Simulation summary

rhombohedral LiGa2TaO6 (lithium gallium tantalum oxide) (R3) | r2SCAN | density: 6.95 g/cc | energy relative to competing phases: 66 meV atom⁻¹ | cohesive energy Ec: 5.68 eV/atom